Calculated properties

formula & space group & functional & result \\
\hline
TiNbSi2 & Pmm2 & PBE & cell volume 61.44 Å³; number of atoms in the cell 4 \\
TiSTe & P63mc & rev-vdW-DF2 & unit cell volume 140.8 Å³; number of formula units Z 2 \\